Simulation summary

According to r2SCAN meta-GGA, Fe₆Pd intermetallic in R-3 has a unit-cell volume (hexagonal axes) of 260.2 Å³ and a number of formula units Z of 3.

According to r2SCAN meta-GGA, Si₇Ge in R3 has a unit-cell volume (hexagonal axes) of 442.7 Å³ and a number of atoms in the cell of 24.

At the DFT (PBEsol) level, Pb4CdSTe4 in R-3m shows a unit-cell volume (hexagonal axes) of 911.8 Å³, a number of atoms in the cell of 30 and a volume per atom of 30.39 Å³.

According to r2SCAN+rVV10, Cd3ZnTe4 in P-43m has a unit-cell volume (8 atoms) of 263.0 Å³.

At the MACE-MPA-0+D3(BJ) (machine-learned potential) level, MgAl₂Se₄ (magnesium aluminum selenide) in R-3m shows a unit-cell volume (hexagonal axes, 21 atoms) of 496.8 Å³ and a volume per atom of 23.66 Å³.

According to r2SCAN meta-GGA, RaRhIrO6 in P312 has a unit-cell volume of 138.9 Å³ and a number of atoms in the cell of 9.

At the r2SCAN meta-GGA level, Mn₃As (manganese arsenide) in Cmcm shows a unit-cell volume (16 atoms) of 237.8 Å³.

At the r2SCAN meta-GGA level, Hf3ZrO in C2/m shows a unit-cell volume (20 atoms) of 369.8 Å³ and a volume per atom of 18.49 Å³.

At the r2SCAN+rVV10 level, BHS in R3m shows a unit-cell volume (hexagonal axes) of 115.1 Å³, a number of formula units Z of 3 and a volume per atom of 12.79 Å³.

According to HSE06 hybrid DFT, TaNbSn₄ intermetallic in I422 has a unit-cell volume of 265.7 Å³ and a number of atoms in the cell of 12.

According to MACE-MPA-0 (machine-learned potential), stannite SnZnCu₂S₄ has a unit-cell volume of 326.5 Å³ and a number of formula units Z of 2.

According to PET-OMat-S (machine-learned potential), MnCoPd₂Ni₈ intermetallic in P-1 has a unit-cell volume of 141.7 Å³ and a number of atoms in the cell of 12.